At the r²SCAN+rVV10 shifted to the HSE06 gap level, RbK2Cu3Sb2 (R-3m) shows a theoretical absorption threshold measured from the band-gap energy of 0.02 eV, an optical absorption edge at 10 μm⁻¹ (direct transitions only) of 2.21 eV, a direct absorption coefficient at 589 nm of 5.2 per μm and a photovoltaic efficiency limit of a 0.5 μm film from direct optical transitions of 25.9 %.

According to r²SCAN+rVV10 shifted to the HSE06 gap, Tl3LaNp2Se6 (C2/m) has a theoretical absorption threshold measured from the band-gap energy of 0.55 eV, an optical absorption edge at 10 μm⁻¹ (direct transitions only) of 2.40 eV, a direct absorption coefficient at 589 nm of 0.00 per μm and a photovoltaic efficiency limit of a 0.5 μm film from direct optical transitions of 11.1 %.

According to r²SCAN+rVV10 shifted to the HSE06 gap, C12H13Cl3N4O (P-1) has a theoretical absorption threshold measured from the band-gap energy of 0.22 eV, an optical absorption edge at 10 μm⁻¹ (direct transitions only) of 2.81 eV, a direct absorption coefficient at 589 nm of 0.00 per μm and a photovoltaic efficiency limit of a 0.5 μm film from direct optical transitions of 5.5 %.

According to r²SCAN shifted to the HSE06 gap + spin-orbit coupling, BiSnO2F (P21/m) has a theoretical absorption threshold measured from the band-gap energy of 0.48 eV, an optical absorption edge at 10 μm⁻¹ (direct transitions only) of 2.90 eV, a direct absorption coefficient at 589 nm of 0.00 per μm and a photovoltaic efficiency limit of a 0.5 μm film from direct optical transitions of 6.8 %.

According to r²SCAN shifted to the HSE06 gap, AgPdAuO4 (Imma) has a theoretical absorption threshold measured from the band-gap energy of 0.26 eV, an optical absorption edge at 10 μm⁻¹ (direct transitions only) of 1.56 eV, a direct absorption coefficient at 589 nm of 16 per μm and a photovoltaic efficiency limit of a 0.5 μm film from direct optical transitions of 25.3 %.

At the r²SCAN shifted to the HSE06 gap level, La2MgMnSe5 (Cmc21) shows a theoretical absorption threshold measured from the band-gap energy of 0.50 eV, an optical absorption edge at 10 μm⁻¹ (direct transitions only) of 3.03 eV, a direct absorption coefficient at 589 nm of 0.61 per μm and a photovoltaic efficiency limit of a 0.5 μm film from direct optical transitions of 14.4 %.

According to r²SCAN shifted to the HSE06 gap, Na4TaNb3N8 (R-3m) has a theoretical absorption threshold measured from the band-gap energy of 0.20 eV, an optical absorption edge at 10 μm⁻¹ (direct transitions only) of 2.37 eV, a direct absorption coefficient at 589 nm of 0.85 per μm and a photovoltaic efficiency limit of a 0.5 μm film from direct optical transitions of 19.5 %.

According to r²SCAN shifted to the HSE06 gap, Sr3MgGe2 (Ibam) has a theoretical absorption threshold measured from the band-gap energy of 0.24 eV, an optical absorption edge at 10 μm⁻¹ (direct transitions only) of 1.35 eV, a direct absorption coefficient at 589 nm of 56 per μm and a photovoltaic efficiency limit of a 0.5 μm film from direct optical transitions of 23.5 %.

According to r²SCAN shifted to the HSE06 gap + spin-orbit coupling, NaPbBiS3 (P21/m) has a theoretical absorption threshold measured from the band-gap energy of 0.23 eV, an optical absorption edge at 10 μm⁻¹ (direct transitions only) of 2.06 eV, a direct absorption coefficient at 589 nm of 12 per μm and a photovoltaic efficiency limit of a 0.5 μm film from direct optical transitions of 25.5 %.

According to r²SCAN+rVV10 shifted to the HSE06 gap, AgIrTe2 (R-3m) has a theoretical absorption threshold measured from the band-gap energy of 0.97 eV, an optical absorption edge at 10 μm⁻¹ (direct transitions only) of 1.80 eV, a direct absorption coefficient at 589 nm of 24 per μm and a photovoltaic efficiency limit of a 0.5 μm film from direct optical transitions of 8.6 %.

According to r²SCAN+U+rVV10 shifted to the HSE06 gap, In3CrCl6 (R-3c) has a theoretical absorption threshold measured from the band-gap energy of 0.19 eV, an optical absorption edge at 10 μm⁻¹ (direct transitions only) of 2.48 eV, a direct absorption coefficient at 589 nm of 0.00 per μm and a photovoltaic efficiency limit of a 0.5 μm film from direct optical transitions of 13.7 %.

At the r²SCAN+U+rVV10 shifted to the HSE06 gap level, VBr3 (vanadium tribromide) (C2/c) shows a theoretical absorption threshold measured from the band-gap energy of 0.07 eV, an optical absorption edge at 10 μm⁻¹ (direct transitions only) of 3.13 eV, a direct absorption coefficient at 589 nm of 0.00 per μm and a photovoltaic efficiency limit of a 0.5 μm film from direct optical transitions of 9.5 %.